Calculated properties

crystal & space group & system & method & remark & highest zone-center phonon [cm-1] \\
\hline
NbSi4C5 & I-4 & - & PET-OMAD-S (machine-learned potential) & without LO-TO splitting & 792 \\
Li$_{2}$HfCl$_{6}$ (lithium hafnium chloride) & R$\bar{3}$, #148 & - & rev-vdW-DF2 & without LO-TO splitting & 328 \\
BaSrMgLaTe4 & P2/m & - & PET-OMat-S (machine-learned potential) & without LO-TO splitting & 166 \\
Ca$_{2}$LaTaO$_{6}$ & C2/m, #12 & - & r²SCAN & without LO-TO splitting & 774 \\
NaSrFeF6 & P212121 & - & r²SCAN+U & without LO-TO splitting & 536 \\
Ta$_{5}$V & Cmmm, #65 & - & HISS & without LO-TO splitting & 250 \\
Ru2Pt3 & R-3m & +1.6% biaxial strain in the (0001) plane & r²SCAN & without LO-TO splitting & 262 \\
VCr$_{7}$ & I4/mmm, #139 & - & PET-OMat-S (machine-learned potential) & without LO-TO splitting & 338 \\
KScBi2O6 & R3 & - & GGA-PBEsol & without LO-TO splitting & 554 \\
TaVTi$_{4}$Ga$_{2}$ & I4/mmm, #139 & -2% biaxial strain in the (001) plane & SevenNet-l3i5 (machine-learned potential) & doubtful: it relaxed to a cell whose proportions differ from the given one's by over 8%; without LO-TO splitting & 289 \\
HgZn$_{8}$ & I4/mmm, #139 & - & r²SCAN & without LO-TO splitting & 164 \\
Lu (lutetium) & P6$_{3}$/mmc, #194 & +1.5% uniaxial strain along [11-20], other dimensions held & SevenNet-l3i5 (machine-learned potential) & without LO-TO splitting & 92 \\
La$_{4}$Rh$_{3}$ & I$\bar{4}$3d, #220 & - & r²SCAN & without LO-TO splitting & 138 \\
DyBi2O4Cl & P4/mmm & - & r²SCAN & without LO-TO splitting & 552 \\
C$_{4}$H$_{6}$CuN$_{8}$ & P2$_{1}$/c, #14 & - & r²SCAN+rVV10 & without LO-TO splitting & 3477 \\
CaRh$_{2}$B$_{2}$ & Fddd, #70 & - & r²SCAN & without LO-TO splitting & 796 \\